Computed values

Within r2SCAN+U, RbMoCl₆ [Cm] is found to have a unit cell volume of 497.4 Å³, a number of formula units Z of 2 and a volume per atom of 31.09 Å³.